- B35 iron germanide: vdW-DF3-opt2 formation energy -0.13 eV/atom
- LaNaOTe (P4/nmm): r2SCAN+D3(BJ)-ATM (remark: without LO-TO splitting) highest zone-center phonon frequency 430 cm-1
- B2 CoFe (Pm-3m), under biaxial strain of -3% in the (111) plane, other dimensions fixed: EAM (force field) lowest optical phonon at the zone centre (negative if imaginary) 297.7 cm⁻¹
- Hf2N2S (P-3m1), N_S center: r2SCAN with HSE06 band edges transition level above valence band (0/-1) 0.01 eV, transition level below conduction band (0/-1) 1.75 eV